Simulation summary

Formula	Symmetry	System	Method	Remark	Result
cubic ordered Hg<sub>0.25</sub>Cd<sub>0.75</sub>S	P-43m	point defect Cr<sub>Cd</sub>	r2SCAN+rVV10 with HSE06 band edges	-	zero phonon line (hole capture at charge 0) 1.05 eV; relaxation energy (hole capture at charge 0) 0.31 eV; mean phonon energy (hole capture at charge 0) 29 meV; lower bound on the Huang Rhys factor (hole capture at charge 0) 10.6; classical barrier to nonradiative capture (hole capture at charge 0) 0.44 eV; emission peak if radiative (hole capture at charge 0) 0.74 eV
monoclinic LaBi<sub>3</sub>Se<sub>6</sub>	P2<sub>1</sub>/m	point defect Sn<sub>Bi</sub>, crystallographic site 2e, x/a = 0.6, y/b = 0.25, z/c = 0.15	r2SCAN+rVV10 with HSE06 band edges	-	zero phonon line (electron capture at charge 0) 0.94 eV; relaxation energy (electron capture at charge 0) 0.24 eV; mean phonon energy (electron capture at charge 0) 18 meV; lower bound on the Huang Rhys factor (electron capture at charge 0) 13.8; classical barrier to nonradiative capture (electron capture at charge 0) 0.49 eV; emission peak if radiative (electron capture at charge 0) 0.69 eV
rhombohedral calcium carbodiimide	R-3m	point defect Mn<sub>Ca</sub>	r2SCAN with HSE06 band edges	-	zero phonon line (electron capture at charge +1) 3.69 eV
hexagonal cadmium(II) telluride	-	point defect Te<sub>i</sub>	r2SCAN+rVV10 with HSE06 band edges	-	zero phonon line (electron capture at charge +1) 1.24 eV; relaxation energy (electron capture at charge +1) 0.22 eV; emission peak if radiative (electron capture at charge +1) 1.02 eV; emission width at 300 K (electron capture at charge +1) 0.25 eV
BaBe2Si2O7	Pmn21	Li on Be's site	r2SCAN with HSE06 band edges	-	zero phonon line (electron capture at charge 0) 5.80 eV; relaxation energy (electron capture at charge 0) 1.39 eV; mean phonon energy (electron capture at charge 0) 78 meV; lower bound on the Huang Rhys factor (electron capture at charge 0) 17.8; classical barrier to nonradiative capture (electron capture at charge 0) 3.48 eV; emission peak if radiative (electron capture at charge 0) 4.40 eV
TaO(PO4)	Pnma	Ta vacancy	r2SCAN with HSE06 band edges	further charges may be stable; By its imaginary polar vibration the perfect crystal would distort at 0 K, and these numbers are for the undistorted form	zero phonon line (electron capture at charge -2) 2.50 eV; relaxation energy (electron capture at charge -2) 0.86 eV; mean phonon energy (electron capture at charge -2) 104 meV; classical barrier to nonradiative capture (electron capture at charge -2) 0.78 eV; emission peak if radiative (electron capture at charge -2) 1.64 eV; emission width at 300 K (electron capture at charge -2) 0.72 eV
Mg2ZnSe2S	Cmc21	Se vacancy	r2SCAN with HSE06 band edges	-	zero phonon line (hole capture at charge 0) 1.80 eV; relaxation energy (hole capture at charge 0) 1.23 eV; mean phonon energy (hole capture at charge 0) 21 meV; lower bound on the Huang Rhys factor (hole capture at charge 0) 59.6; classical barrier to nonradiative capture (hole capture at charge 0) 0.07 eV
Al3YN4	No. 8	Mn on the Y site	HSE06	-	zero phonon line (hole capture at charge -1) 2.06 eV; relaxation energy (hole capture at charge -1) 0.77 eV; mean phonon energy (hole capture at charge -1) 74 meV; lower bound on the Huang Rhys factor (hole capture at charge -1) 10.4; classical barrier to nonradiative capture (hole capture at charge -1) 0.54 eV; emission peak if radiative (hole capture at charge -1) 1.29 eV
monoclinic KC<sub>3</sub>O<sub>4</sub>N<sub>3</sub>	C2/m	point defect H<sub>i</sub>	r2SCAN with HSE06 band edges	-	zero phonon line (electron capture at charge +1) 1.04 eV; relaxation energy (electron capture at charge +1) 0.53 eV; emission peak if radiative (electron capture at charge +1) 0.51 eV; emission width at 300 K (electron capture at charge +1) 0.50 eV
orthorhombic RbHfF<sub>5</sub>	Cmce	point defect Ta<sub>Hf</sub>	r2SCAN with HSE06 band edges	-	zero phonon line (hole capture at charge 0) 6.37 eV; relaxation energy (hole capture at charge 0) 1.71 eV; mean phonon energy (hole capture at charge 0) 57 meV; lower bound on the Huang Rhys factor (hole capture at charge 0) 29.8; classical barrier to nonradiative capture (hole capture at charge 0) 3.17 eV; emission peak if radiative (hole capture at charge 0) 4.66 eV
Bi3NbO7	P-1	O vacancy, site 2i at 0.28 0.04 0.43	r2SCAN with HSE06 band edges	further charges may be stable; By its imaginary polar vibration the perfect crystal would distort at 0 K, and these numbers are for the undistorted form	zero phonon line (hole capture at charge 0) 2.48 eV; relaxation energy (hole capture at charge 0) 0.57 eV; mean phonon energy (hole capture at charge 0) 48 meV; classical barrier to nonradiative capture (hole capture at charge 0) 1.59 eV; emission peak if radiative (hole capture at charge 0) 1.91 eV; emission width at 300 K (hole capture at charge 0) 0.46 eV
rhombohedral sodium metathioborate	R-3c	point defect Be<sub>B</sub>	r2SCAN with HSE06 band edges	-	zero phonon line (electron capture at charge 0) 2.59 eV; relaxation energy (electron capture at charge 0) 0.66 eV; mean phonon energy (electron capture at charge 0) 43 meV; lower bound on the Huang Rhys factor (electron capture at charge 0) 15.3; classical barrier to nonradiative capture (electron capture at charge 0) 1.42 eV; emission peak if radiative (electron capture at charge 0) 1.93 eV
orthorhombic Tm<sub>3</sub>B<sub>5</sub>O<sub>12</sub>	Pmna	point defect Zr<sub>Tm</sub>, crystallographic site 4e, x/a = 0.13, y/b = 0, z/c = 0	r2SCAN with HSE06 band edges	-	zero phonon line (hole capture at charge 0) 4.91 eV; relaxation energy (hole capture at charge 0) 0.95 eV; mean phonon energy (hole capture at charge 0) 96 meV; lower bound on the Huang Rhys factor (hole capture at charge 0) 10.0; classical barrier to nonradiative capture (hole capture at charge 0) 4.12 eV; emission peak if radiative (hole capture at charge 0) 3.96 eV
Pb2(SO4)F2	C2/c	O on F's site	r2SCAN with HSE06 band edges	-	zero phonon line (electron capture at charge 0) 4.10 eV; relaxation energy (electron capture at charge 0) 1.20 eV; mean phonon energy (electron capture at charge 0) 51 meV; lower bound on the Huang Rhys factor (electron capture at charge 0) 23.4; classical barrier to nonradiative capture (electron capture at charge 0) 1.75 eV; emission peak if radiative (electron capture at charge 0) 2.90 eV
tetragonal LaAgOTe	P4/nmm	point defect Sr<sub>Ag</sub>	r2SCAN with HSE06 band edges	further charges may be stable	zero phonon line (hole capture at charge -1) 1.70 eV; relaxation energy (hole capture at charge -1) 0.37 eV; mean phonon energy (hole capture at charge -1) 17 meV; lower bound on the Huang Rhys factor (hole capture at charge -1) 21.6; classical barrier to nonradiative capture (hole capture at charge -1) 1.19 eV; emission peak if radiative (hole capture at charge -1) 1.33 eV
alpha-trigermanium tetranitride	-	point defect Vac<sub>Ge</sub>, Wyckoff site 6c, atomic coordinates 0.09, 0.83, 0.3	r2SCAN with HSE06 band edges	further charges may be stable	zero phonon line (hole capture at charge -1) 2.65 eV; relaxation energy (hole capture at charge -1) 1.01 eV; emission peak if radiative (hole capture at charge -1) 1.63 eV; emission width at 300 K (hole capture at charge -1) 0.67 eV